Formula  Symmetry  Theory  ε′(633 nm)  Imaginary dielectric function ε<sub>2</sub>(633 nm)
LaRh<sub>2</sub>SbP  P4/nmm  r²SCAN  0.96  17
Ta<sub>2</sub>C  P-31m  r²SCAN  6.7  19
Sc<sub>5</sub>Zr<sub>3</sub>N<sub>8</sub>  R-3m  r²SCAN  -1.6  0.70
TiVMoGa  F-43m  r²SCAN  6.8  26
CaV2As2  I4/mmm  r²SCAN  5.5  13
Ag<sub>5</sub>Au<sub>4</sub>Zn<sub>4</sub>  I4/m  r²SCAN  -16  7.1
Y<sub>2</sub>ZrRu  Imm2  r²SCAN  0.42  19
ErRh2Si2  I4/mmm  r²SCAN  -2.8  18